Computed values

When monoclinic Ca$_{4}$Ni$_{2}$RhC$_{5}$ (C2/m, monoclinic) is calculated with r2SCAN meta-GGA, the real part of the dielectric function at 633 nm is 6.4 and the imaginary dielectric function ε$_{2}$(633 nm) is 12.

We ran r2SCAN+rVV10 on Y6As2PTe3 (C2/m) and found that its real part of the dielectric function at 633 nm is 5.8 and its imaginary dielectric function ε$_{2}$(633 nm) is 4.5.

We ran r2SCAN meta-GGA on CoBe3 (I4/mmm) and found that its real part of the dielectric function at 633 nm is 5.6 and its imaginary dielectric function ε$_{2}$(633 nm) is 25.

We ran r2SCAN+rVV10 on orthorhombic La$_{3}$SeS$_{2}$ (Immm, orthorhombic) and found that its real part of the dielectric function at 633 nm is -2.7 and its imaginary dielectric function ε$_{2}$(633 nm) is 2.1.

When orthorhombic BaSr$_{2}$Ga$_{2}$Ge$_{2}$ (Immm, orthorhombic) is calculated with r2SCAN meta-GGA, the real part of the dielectric function at 633 nm is 10 and the imaginary dielectric function ε$_{2}$(633 nm) is 13.

When tetragonal YRuCuSi$_{2}$ (I$\bar{4}$m2, tetragonal) is calculated with r2SCAN meta-GGA, the real part of the dielectric function at 633 nm is -1.8 and the imaginary dielectric function ε$_{2}$(633 nm) is 15.

We ran r2SCAN meta-GGA on tetragonal HfCoNi$_{2}$ (P4/mmm, tetragonal) and found that its real part of the dielectric function at 633 nm is 23 and its imaginary dielectric function ε$_{2}$(633 nm) is 38.

When TiIr2 (Cmmm) is calculated with r2SCAN meta-GGA, the real part of the dielectric function at 633 nm is 17 and the imaginary dielectric function ε$_{2}$(633 nm) is 35.

We ran r2SCAN+rVV10 on tetragonal La$_{4}$Zn$_{3}$Sb$_{8}$ (I$\bar{4}$2m, tetragonal) and found that its real part of the dielectric function at 633 nm is 11 and its imaginary dielectric function ε$_{2}$(633 nm) is 12.

When monoclinic Ba$_{2}$RhIrGa$_{6}$ (C2/m, monoclinic) is calculated with r2SCAN meta-GGA, the real part of the dielectric function at 633 nm is 9.7 and the imaginary dielectric function ε$_{2}$(633 nm) is 25.

When orthorhombic Pt$_{6}$Cu$_{5}$Si (Immm, orthorhombic) is calculated with r2SCAN meta-GGA, the real part of the dielectric function at 633 nm is -4.1 and the imaginary dielectric function ε$_{2}$(633 nm) is 21.

When orthorhombic La$_{3}$AlSe$_{2}$ (Immm, orthorhombic) is calculated with r2SCAN+rVV10, the real part of the dielectric function at 633 nm is -0.61 and the imaginary dielectric function ε$_{2}$(633 nm) is 9.3.